Computed values

| Compound | Space group | System | Functional | Remark | Result |
|---|---|---|---|---|---|
| B₂CoO₆Sr₂ | C2/m | - | r2SCAN+U | - | heat capacity C_v at 50 K 31 J/(mol K); heat capacity C_v at 100 K 89 J/(mol K); heat capacity C_v at 200 K 154 J/(mol K); heat capacity C_v at 298 K 189 J/(mol K); heat capacity C_v at 600 K 239 J/(mol K); heat capacity C_v at 1000 K 260 J/(mol K) |
| CdGeIn₂N₄ | I4̄2m | - | DFT-r2SCAN | - | S_vib at 50 K 15.2 J/(mol K); S_vib at 100 K 51.2 J/(mol K); S_vib at 200 K 116.8 J/(mol K); S_vib at 298 K 171.2 J/(mol K); S_vib at 600 K 289.6 J/(mol K); S_vib at 1000 K 386.4 J/(mol K) |
| CoGaIrSc | F4̄3m | - | PBEsol+DMFT | - | electronic specific-heat coefficient γ 2.168 mJ/(mol K²) |
| ReS₆Se₂V₃ | Imm2 | lattice fixed to that of Ta₃ReS₆Se₂ | PBEsol+DMFT | - | electronic specific-heat coefficient γ 35.02 mJ/(mol K²) |
| dilithium 4,4'-biphenyldicarboxylate (C₁₄H₈Li₂O₄) | - | - | r2SCAN+rVV10 | - | heat capacity C_v at 50 K 45 J/(mol K); heat capacity C_v at 100 K 101 J/(mol K); heat capacity C_v at 200 K 196 J/(mol K); heat capacity C_v at 298 K 280 J/(mol K); heat capacity C_v at 600 K 459 J/(mol K); heat capacity C_v at 1000 K 566 J/(mol K) |
| Pt₅Sb₂Sr | Immm | - | DFT-r2SCAN | - | energy above the convex hull 107 meV/atom; cohesion energy 4.93 eV per atom; DOS at the Fermi level 0.67 per eV per atom; γ_bare 12.72 mJ/(mol K²); ρ_calc 13.49 g/cc; ΔE_f with SOC -0.477 eV per atom |
| amorphous Te₆₄Ge₃₆ | - | - | r2SCAN+rVV10 | a learned potential made the glass | lattice vibrational entropy at 300 K 5.63 k_B per atom; zero-point vibrational energy 20.3 meV/atom |
| IrRu₃Sc₄ | Im3̄m | - | DFT-PBEsol | - | mean coefficient of linear thermal expansion at T = 300 K 8.638 ppm/K; mode-averaged Grüneisen parameter at T = 300 K 1.724; C_p(300 K) 192.32 J/(mol K); standard entropy at 298.15 K 249.68 J/(mol K) |
| AuInHfO5 | P1 | - | PET-MAD, harmonic, on a structure that the potential relaxed and DFT didn't | - | upper-to-lower edge frequency ratio of the lowest phonon band gap (machine-learning potential, 1 if no gap) 1.03; vibrational zero-point energy calculated with a machine learning force field 64.0 meV/atom; vibrational entropy at 298 K from a machine-learning potential 173.6 J/(mol K) |
| Ag3Al4 | C2/m | - | DFT-r2SCAN | - | energy above the convex hull 25 meV/atom; cohesion energy 3.29 eV per atom; DOS at the Fermi level 0.28 per eV per atom; γ_bare 4.69 mJ/(mol K²); ρ_calc 6.24 g/cc |
| CrO₃V | R3̄ | - | r2SCAN+U | - | heat capacity C_v at 50 K 4.0 J/(mol K); heat capacity C_v at 100 K 23.5 J/(mol K); heat capacity C_v at 200 K 66.0 J/(mol K); heat capacity C_v at 298 K 90.5 J/(mol K); heat capacity C_v at 600 K 114.5 J/(mol K); heat capacity C_v at 1000 K 121.0 J/(mol K) |
| CrGaScV | F4̄3m | - | r2SCAN, quasi-harmonic to first order, at constant pressure, with the electrons' part, if any | - | constant-pressure heat capacity C_p at 300 K computed with the r2SCAN functional 99.2 J/(mol K) |